Simulation summary

Within r²SCAN, Sr2RhIrAl4 [Amm2] is found to have an E_above_hull of 22 meV per atom, a cohesive energy of 4.52 eV atom⁻¹, a DOS at the Fermi level of 0.45 per eV per atom, a Sommerfeld constant without mass enhancement of 8.56 mJ/(mol K²), a volumetric mass density of 5.42 g/cc and a formation enthalpy with spin-orbit coupling of -0.695 eV atom⁻¹. Within PBEsol+DMFT, intermetallic Pd3Mg [#166] is found to have an electronic specific-heat coefficient γ of 6.340 mJ/(mol K²). Within PBEsol with the coupling to phonons, β-La (remark: relaxed again to a volume 9% smaller than its try's) is found to have a linear specific heat coefficient of 17.79 mJ/(mol K²). As measured, it has a Sommerfeld coefficient of 11.3 mJ/(mol K²) (β). amorphous Co70P18B12 was studied in r²SCAN (remark: a learned potential made the glass), where its vibrational entropy at room temperature equals 3.01 k_B per atom and its ZPVE equals 48.0 meV per atom. Within r²SCAN, intermetallic Ba8Au3 [#148] is found to have an E_above_hull of 41 meV per atom, a cohesive energy of 2.84 eV atom⁻¹, a DOS at the Fermi level of 1.04 per eV per atom, a Sommerfeld constant without mass enhancement of 27.1 mJ/(mol K²), a volumetric mass density of 5.20 g/cc and a formation enthalpy with spin-orbit coupling of -0.431 eV atom⁻¹. the tantalum zirconium boride TaZrB4 [#191] was studied in PET-OMAD-S (machine-learned potential), where its entropy at 298.15 K equals 85.92 J/(mol K). the strontium manganese hafnium selenide Sr2MnHfSe5 [#36] was studied in r²SCAN+rVV10, where its vibrational entropy S_vib at T = 50 K equals 52.2 J/(mol K), its vibrational entropy S_vib at T = 100 K equals 143.1 J/(mol K), its vibrational entropy S_vib at T = 200 K equals 274.5 J/(mol K), its vibrational entropy S_vib at T = 298 K equals 358.2 J/(mol K), its vibrational entropy S_vib at T = 600 K equals 512.1 J/(mol K) and its vibrational entropy S_vib at T = 1000 K equals 626.4 J/(mol K). Within r²SCAN, the hafnium zinc nitride Hf3ZnN [#63] is found to have an E_above_hull of 0.0 meV per atom, a cohesive energy of 6.05 eV atom⁻¹, a DOS at the Fermi level of 0.61 per eV per atom, a Sommerfeld constant without mass enhancement of 7.25 mJ/(mol K²), a volumetric mass density of 12.53 g/cc and a formation enthalpy with spin-orbit coupling of -0.980 eV atom⁻¹. Within r²SCAN, intermetallic TaNbW2 [#216] is found to have an E_above_hull of 27 meV per atom, a cohesive energy of 7.64 eV atom⁻¹, a DOS at the Fermi level of 0.73 per eV per atom, a Sommerfeld constant without mass enhancement of 6.92 mJ/(mol K²), a volumetric mass density of 15.9 g/cc and a formation enthalpy with spin-orbit coupling of -0.056 eV atom⁻¹. TbIr3B2 [P6/mmm] was studied in r²SCAN (remark: 4f levels left out), where its E_above_hull equals 8 meV per atom, its DOS at the Fermi level equals 0.28 per eV per atom, its Sommerfeld constant without mass enhancement equals 3.96 mJ/(mol K²), its volumetric mass density equals 15.67 g/cc and its formation enthalpy with spin-orbit coupling equals -0.748 eV atom⁻¹. the barium platinum phosphide BaPtP2 [#10] was studied in r²SCAN, where its E_above_hull equals 47 meV per atom, its cohesive energy equals 4.67 eV atom⁻¹, its DOS at the Fermi level equals 0.09 per eV per atom, its Sommerfeld constant without mass enhancement equals 0.88 mJ/(mol K²), its volumetric mass density equals 6.99 g/cc and its formation enthalpy with spin-orbit coupling equals -1.040 eV atom⁻¹. Ni3Sn4 with Pd on 3 of 9 Ni sites was studied in r²SCAN, where its ΔV/V on formation from the elements equals -10.3 %, its formation enthalpy equals -0.334 eV/atom and its energy above competing phases equals 0.0019 eV/atom.